Computed values

Within PET-OMat-S (machine-learned potential), monoclinic Sc5InN6 (C2/m) is found to have a unit cell volume of 282.5 Å³ and a number of formula units Z of 2.
trigonal La2NSeF (P3m1) was studied in r²SCAN, where its unit cell volume (5 atoms) equals 108.0 Å³.
rhombohedral HgHfF6 (R-3) was studied in r²SCAN, where its unit cell volume (hexagonal axes, Z = 3) equals 390.0 Å³.
Within PET-OMat-S+D3(BJ) (machine-learned potential), monoclinic InSb3Te6 (Cm) (remark: doubtful) is found to have a unit cell volume of 619.9 Å³ and a number of formula units Z of 2.
Within PET-OMat-S (machine-learned potential), rhombohedral MoV2TaC4 (R3m) is found to have a unit cell volume (hexagonal axes, Z = 3) of 238.8 Å³.
CsLi6IrO6 (R-3m) was studied in r²SCAN, where its unit cell volume (hexagonal axes, 42 atoms) equals 433.9 Å³ and its volume per atom equals 10.33 Å³.
orthorhombic ZrTi2Co3Cu6 (Fmmm) was studied in PBEsol, where its unit cell volume (48 atoms) equals 588.7 Å³ and its volume per atom equals 12.26 Å³.
Within r2SCAN+D3(BJ), monoclinic Sn2TiS4Te2 (C2/m) is found to have a unit cell volume (18 atoms) of 466.4 Å³.
Within optPBE-vdW, monoclinic Sr2CaPbTe4 (P2/m) is found to have a unit cell volume of 290.9 Å³ and a number of formula units Z of 1.
tetragonal Rb2MnF5 (P4/mmm) was studied in HSE06, where its unit cell volume equals 157.1 Å³ and its number of formula units Z equals 1.
rhombohedral Hf2Al4C5 (R-3m) was studied in r²SCAN, where its unit cell volume (hexagonal axes) equals 389.7 Å³ and its number of atoms in the cell equals 33.
cubic perovskite KVF3 was studied in r2SCAN+U, where its unit cell volume equals 70.85 Å³ and its number of formula units Z equals 1.
Within PBEsol, hexagonal HfRhGa (P-62m) is found to have a unit cell volume (Z = 3) of 146.2 Å³.
Nd2Rh2Al (Immm) was studied in r²SCAN, where its unit cell volume (10 atoms) equals 214.9 Å³.
monoclinic BiCl (C2/m) was studied in r2SCAN+rVV10, where its unit cell volume (32 atoms) equals 991.0 Å³.
Within BEEF-vdW, MgAg2SnS4 (I-4) is found to have a unit cell volume of 400.3 Å³ and a number of atoms in the cell of 16.
Within r²SCAN, Ba2PdMoTe4 (P-1) is found to have a unit cell volume (Z = 6) of 1605 Å³.
trigonal NaInTiF6 (P312) was studied in r²SCAN, where its unit cell volume equals 154.2 Å³, its number of formula units Z equals 1 and its volume per atom equals 17.13 Å³.
orthorhombic CuAgO (Cmcm) was studied in HSE06, where its unit cell volume equals 173.3 Å³ and its number of atoms in the cell equals 12.
Within PBE, orthorhombic AgF4 (Cmc21) is found to have a unit cell volume (Z = 4) of 353.2 Å³.
Within MACE-MPA-0 (machine-learned potential), trigonal IrCo2 (P-3m1) is found to have a unit cell volume (Z = 1) of 37.34 Å³.
Within PET-OMAD-S+D3(BJ) (machine-learned potential), rhombohedral ordered GaSe0.5S0.5 (R3m) is found to have a unit cell volume (hexagonal axes) of 257.4 Å³ and a number of atoms in the cell of 12.
Within r2SCAN+rVV10, rhombohedral Mg2RuGa3 (R-3m) is found to have a unit cell volume (hexagonal axes, 18 atoms) of 292.1 Å³.
Within PBE, orthorhombic NiRh2Al5 (Pmm2) is found to have a unit cell volume (8 atoms) of 114.1 Å³ and a volume per atom of 14.26 Å³.
BaPb4Te4S (Immm) was studied in r²SCAN, where its unit cell volume equals 694.1 Å³ and its number of atoms in the cell equals 20.
cubic PbVO3 (Pm-3m) was studied in r²SCAN, where its unit cell volume (Z = 1) equals 58.33 Å³.
rhombohedral NbSeI (R3m) was studied in r2SCAN+D4, where its unit cell volume (hexagonal axes, 36 atoms) equals 964.4 Å³ and its volume per atom equals 26.79 Å³.
Within HSE06, monoclinic Cd3HgZn2Se6 (Cm) is found to have a unit cell volume (24 atoms) of 649.8 Å³.
Within r²SCAN, tetragonal Mn3Co (P42/mnm) is found to have a unit cell volume (Z = 4) of 208.0 Å³.
Within HSE06, Lu(SeO3)Cl (Pnma) is found to have a unit cell volume (Z = 4) of 435.6 Å³ and a volume per atom of 18.15 Å³.
Within r2SCAN+rVV10, rhombohedral CaPbTi2O6 (R3) is found to have a unit cell volume (hexagonal axes) of 353.7 Å³ and a number of formula units Z of 3.
Within LDA, orthorhombic HgSiS (Pmn21) is found to have a unit cell volume (Z = 2) of 118.7 Å³.